YAcO2Cl2 [Imma] by DFT-r2SCAN => total magnetic moment 0.00 μB per formula unit
SnVS2Se2 [P-3m1, no. 164] by DFT-HSE06 (remark: another spin order may be lower) => magnetic moment 1.00 μB/formula unit
MnSbO2I [P2_1/m, no. 11] by r²SCAN0 (remark: not the ground state) => total magnetic moment 5.0 μB/formula unit
CdCuTlSiS4 [P3_1, no. 144] by DFT-r2SCAN => total spin moment per formula unit 0.00 μB